Simulation summary

According to r²SCAN, C₂HfSe₂Zr₃ (No. 156) has a Hf 5d contribution to N(E_F) in states per eV per Hf atom of 0.25, a Zr 4d contribution to N(E_F) in states per eV per Zr atom of 0.32, a C 2p contribution to N(E_F) in states per eV per C atom of 0.028 and a Se 4p contribution to N(E_F) in states per eV per Se atom of 0.023.

At the r²SCAN level, AlYZn (No. 187) shows an Y 4d contribution to N(E_F) in states per eV per Y atom of 1.29, a Zn 3d contribution to N(E_F) in states per eV per Zn atom of 0.019 and an Al 3p contribution to N(E_F) in states per eV per Al atom of 0.29.

According to r²SCAN, AgCuInZr (No. 216) has a Zr 4d contribution to N(E_F) in states per eV per Zr atom of 0.85, a Cu 3d contribution to N(E_F) in states per eV per Cu atom of 0.072, an Ag 4d contribution to N(E_F) in states per eV per Ag atom of 0.057, an In 5s contribution to N(E_F) in states per eV per In atom of 0.011 and an In 5p contribution to N(E_F) in states per eV per In atom of 0.20.

According to r²SCAN, BaNi2Ga2 (Fddd) has a Ba 5d contribution to N(E_F) in states per eV per Ba atom of 0.53, a Ni 3d contribution to N(E_F) in states per eV per Ni atom of 0.54, a Ga 4s contribution to N(E_F) in states per eV per Ga atom of 0.064 and a Ga 4p contribution to N(E_F) in states per eV per Ga atom of 0.52.

At the r²SCAN level, AlGeZr₄ (No. 124) shows a Zr 4d contribution to N(E_F) in states per eV per Zr atom of 0.86, an Al 3p contribution to N(E_F) in states per eV per Al atom of 0.37, a Ge 4s contribution to N(E_F) in states per eV per Ge atom of 0.014 and a Ge 4p contribution to N(E_F) in states per eV per Ge atom of 0.17.

According to r²SCAN, Cu₄Si₂Sr₃ (No. 12) has a Sr 4d contribution to N(E_F) in states per eV per Sr atom of 0.56, a Cu 3d contribution to N(E_F) in states per eV per Cu atom of 0.088 and a Si 3p contribution to N(E_F) in states per eV per Si atom of 0.34.

According to r²SCAN, MoGa12Al6 (R-3) has a Mo 4d contribution to N(E_F) in states per eV per Mo atom of 0.73, a Ga 4s contribution to N(E_F) in states per eV per Ga atom of 0.080, a Ga 4p contribution to N(E_F) in states per eV per Ga atom of 0.27 and an Al 3p contribution to N(E_F) in states per eV per Al atom of 0.18.

At the r²SCAN level, AlGa₂Sr₈ (No. 12) shows a Sr 4d contribution to N(E_F) in states per eV per Sr atom of 0.30, a Ga 4s contribution to N(E_F) in states per eV per Ga atom of 0.008, a Ga 4p contribution to N(E_F) in states per eV per Ga atom of 0.20 and an Al 3p contribution to N(E_F) in states per eV per Al atom of 0.27.

At the r²SCAN level, Cu₅InPd₆ (No. 65) shows a Pd 4d contribution to N(E_F) in states per eV per Pd atom of 0.13, a Cu 3d contribution to N(E_F) in states per eV per Cu atom of 0.13, an In 5s contribution to N(E_F) in states per eV per In atom of 0.065 and an In 5p contribution to N(E_F) in states per eV per In atom of 0.27.

According to r²SCAN+U, strontium cobaltite (No. 166) has a Sr 4d contribution to N(E_F) in states per eV per Sr atom of 0.008, a Co 3d contribution to N(E_F) in states per eV per Co atom of 0.29 and an O 2p contribution to N(E_F) in states per eV per O atom of 0.29.

At the r²SCAN level, CaGaGe₂Pd (No. 119) shows a Ca 3d contribution to N(E_F) in states per eV per Ca atom of 0.24, a Pd 4d contribution to N(E_F) in states per eV per Pd atom of 0.21, a Ga 4s contribution to N(E_F) in states per eV per Ga atom of 0.083, a Ga 4p contribution to N(E_F) in states per eV per Ga atom of 0.10, a Ge 4s contribution to N(E_F) in states per eV per Ge atom of 0.042 and a Ge 4p contribution to N(E_F) in states per eV per Ge atom of 0.24.

According to r²SCAN+rVV10, BiSb₃Te₄Y₈ (No. 166) has an Y 4d contribution to N(E_F) in states per eV per Y atom of 0.63, a Bi 6s contribution to N(E_F) in states per eV per Bi atom of 0.004, a Bi 6p contribution to N(E_F) in states per eV per Bi atom of 0.097, a Sb 5s contribution to N(E_F) in states per eV per Sb atom of 0.005, a Sb 5p contribution to N(E_F) in states per eV per Sb atom of 0.076 and a Te 5s contribution to N(E_F) in states per eV per Te atom of 0.005.

According to r²SCAN, InIrSr₃ (No. 59) has a Sr 4d contribution to N(E_F) in states per eV per Sr atom of 0.53, an Ir 5d contribution to N(E_F) in states per eV per Ir atom of 0.43, an In 5s contribution to N(E_F) in states per eV per In atom of 0.022 and an In 5p contribution to N(E_F) in states per eV per In atom of 1.05.

According to r²SCAN, BaPdGe2 (Cmcm) has a Ba 5d contribution to N(E_F) in states per eV per Ba atom of 0.52, a Pd 4d contribution to N(E_F) in states per eV per Pd atom of 0.36, a Ge 4s contribution to N(E_F) in states per eV per Ge atom of 0.061 and a Ge 4p contribution to N(E_F) in states per eV per Ge atom of 0.58.

According to r²SCAN, B₂Mn₃Rh₅ (No. 127) has a Mn 3d contribution to N(E_F) in states per eV per Mn atom of 0.26, a Rh 4d contribution to N(E_F) in states per eV per Rh atom of 0.48 and a B 2p contribution to N(E_F) in states per eV per B atom of 0.14.

At the r²SCAN level, Au₂ScY₂ (No. 127) shows an Y 4d contribution to N(E_F) in states per eV per Y atom of 1.17, a Sc 3d contribution to N(E_F) in states per eV per Sc atom of 1.48 and an Au 5d contribution to N(E_F) in states per eV per Au atom of 0.064.